Computed values

| Crystal | Symmetry | Method | Result |
|---|---|---|---|
| AgIn<sub>2</sub>AsS<sub>2</sub> | Cmc2<sub>1</sub> | DFT (r2SCAN) | unit cell volume (24 atoms) 621.1 Å³ |
| TeSe<sub>3</sub> | R-3c | optB88-vdW | unit cell volume (hexagonal axes, Z = 6) 620.7 Å³; volume per atom 25.86 Å³ |
| InB<sub>3</sub>Sb<sub>2</sub>As<sub>2</sub> | R3m | HSEsol | unit cell volume (hexagonal axes) 449.5 Å³; number of formula units Z 3 |
| HfSn<sub>2</sub> | Cmcm | MACE-MPA-0 (machine-learned potential) | unit cell volume (12 atoms) 270.9 Å³ |
| iron pyrite (FeS<sub>2</sub>) | - | MACE-MPA-0 (a learned potential that was trained on PBE), at its own relaxed structure and not DFT's | unit cell volume (12 atoms) 159.0 Å³; volume per atom 13.25 Å³ |
| ZrHf<sub>2</sub>C<sub>2</sub> | Immm | SG4 | unit cell volume (Z = 2) 148.5 Å³ |
| 1T-NbTe<sub>2</sub> | - | vdW-DF3-opt2 | unit cell volume (Z = 1) 78.90 Å³ |
| BaCN<sub>2</sub> | Pa-3 | r2SCAN+rVV10 | unit cell volume 296.6 Å³; number of atoms in the cell 16 |
| Al<sub>6</sub>As<sub>5</sub>N | P31m | DFT (PBEsol) | unit cell volume (12 atoms) 241.7 Å³ |
| SnSbAs2 | R3m | BEEF-vdW | unit cell volume (hexagonal axes, Z = 3) 335.4 Å³ |
| SrAl<sub>2</sub>Te<sub>4</sub> | I422 | r2SCAN+rVV10 | unit cell volume 464.1 Å³; number of formula units Z 2; volume per atom 33.15 Å³ |
| Ba<sub>4</sub>Pd<sub>9</sub>Ag<sub>4</sub> | R-3m | DFT (r2SCAN) | unit cell volume (hexagonal axes) 1113 Å³; number of formula units Z 3; volume per atom 21.83 Å³ |
| SiSbAsO<sub>7</sub> | P6<sub>3</sub> | DFT (PBE) | unit cell volume 287.7 Å³; number of formula units Z 2 |
| Na<sub>2</sub>MnRh<sub>2</sub>Se<sub>6</sub> | C2/m | DFT (r2SCAN) | unit cell volume (22 atoms) 485.1 Å³ |
| HgTeSe<sub>2</sub> | C2/m | HSE06+D3 | unit cell volume (8 atoms) 222.9 Å³ |
| Rb<sub>2</sub>Cr<sub>2</sub>TiSe<sub>6</sub> | C2/m | r2SCAN+rVV10 | unit cell volume (Z = 2) 568.5 Å³ |